Q: What does DFT-r2SCAN give for the scandium platinum aluminum germanide Sc2Pt2Al3Ge (Cm)?
A: The worst-axis ρ0λ is 48.6 ×10⁻¹⁶ Ω m².

Q: What does DFT-r2SCAN give for intermetallic MnNi6Pt5 (Cmmm)?
A: The worst-axis ρ0λ is 10.2 ×10⁻¹⁶ Ω m² and the transport spin polarization is 53 %.

Q: What does DFT-r2SCAN give for intermetallic MoIr5 (Cmmm)?
A: The worst-axis ρ0λ is 11.8 ×10⁻¹⁶ Ω m².

Q: What does DFT-r2SCAN give for the tin arsenide SnAs3 (Pmm2)?
A: The worst-axis ρ0λ is 33.0 ×10⁻¹⁶ Ω m².

Q: What does DFT-r2SCAN give for intermetallic Ba5Au2Zn (I4/mcm)?
A: The worst-axis ρ0λ is 51.2 ×10⁻¹⁶ Ω m² and the transport spin polarization is -12 %.

Task: estimate the DFT-r2SCAN result for the strontium indium iridium oxide SrInIrO6 (P-31c).
Answer: worst-axis ρ0λ 82.9 ×10⁻¹⁶ Ω m² and transport spin polarization 98 %

Task: estimate the DFT-r2SCAN result for intermetallic YNiBi (P63mc).
Answer: worst-axis ρ0λ 239 ×10⁻¹⁶ Ω m²

Q: What does DFT-r2SCAN give for intermetallic Ti5FeRu4 (P4/mmm)?
A: The worst-axis ρ0λ is 39.4 ×10⁻¹⁶ Ω m².

Task: estimate the DFT-r2SCAN result for CePt4P2 (Pnma).
Answer: worst-axis ρ0λ 78.0 ×10⁻¹⁶ Ω m²

Task: estimate the r2SCAN+U result for the lanthanum manganese americium oxide LaMn4Am3O12 (Pm).
Answer: worst-axis ρ0λ 863 ×10⁻¹⁶ Ω m² and transport spin polarization -58 %

Task: estimate the DFT-r2SCAN result for intermetallic Ba6Zn2Al (Immm).
Answer: worst-axis ρ0λ 70.2 ×10⁻¹⁶ Ω m² and transport spin polarization -7 %

Q: What does DFT-r2SCAN give for intermetallic NdCdGa (P-62m)?
A: The worst-axis ρ0λ is 173 ×10⁻¹⁶ Ω m².

Q: What does r2SCAN+rVV10 give for intermetallic CaAgBi2 (P4/nmm)?
A: The worst-axis ρ0λ is 21.8 ×10⁻¹⁶ Ω m².

Q: What does DFT-r2SCAN give for intermetallic Ba8PtAg2In (P2/m)?
A: The worst-axis ρ0λ is 47.2 ×10⁻¹⁶ Ω m².

Q: What does DFT-r2SCAN give for intermetallic Ba3Pd2Ag4 (C2/m)?
A: The worst-axis ρ0λ is 42.3 ×10⁻¹⁶ Ω m².

Task: estimate the DFT-r2SCAN result for intermetallic Sc3RuIn3Sn2 (P-62m).
Answer: worst-axis ρ0λ 50.1 ×10⁻¹⁶ Ω m²